DFT results

As2O3 (space group P2/c) / r²SCAN+D4 / magnetic moment 0.00 μB/formula unit
Co4Hf3V (space group P4/mmm) / r²SCAN (remark: another spin order may be lower) / magnetic moment 5.05 μB/formula unit
BaCaGaPd (space group R3m) / r²SCAN+rVV10 / magnetic moment 0.01 μB/formula unit
SrGd2O4 (space group Pnma) / r²SCAN / magnetic moment 0.00 μB/formula unit